With HSE06, we obtain for BeMg6Se3Te4 in R3m a cell volume (hexagonal axes, 42 atoms) of 1211 Å³. With PBEsol, we obtain for CdPbF6 in R-3 a cell volume (hexagonal axes, Z = 3) of 293.4 Å³. Calculations on Dy4Nd2O9 in Cm with r2SCAN yield a cell volume (30 atoms) of 432.6 Å³. With PBE, we obtain for Ga5PAs4 in R3m a cell volume (hexagonal axes) of 694.0 Å³ and a number of atoms in the cell of 30. Calculations on Rb2HfF4Br2 in C2/m with PET-MAD-S 1.6+D3(BJ) (machine-learned potential) yield a cell volume (18 atoms) of 423.0 Å³ and a volume per atom of 23.50 Å³. Calculations on MnNa2H2O in Cc with r2SCAN yield a cell volume (24 atoms) of 294.5 Å³. Calculations on Ga4AuPtRh8Fe2 in I4/mmm with HSE12s (remark: doubtful: it relaxed to a cell whose proportions differ from the given one's by over 8%) yield a cell volume of 446.8 Å³ and a number of formula units Z of 2. With PBEsol, we obtain for Ti3AlC2 in P63/mmc a cell volume of 149.2 Å³, a number of atoms in the cell of 12 and a volume per atom of 12.43 Å³.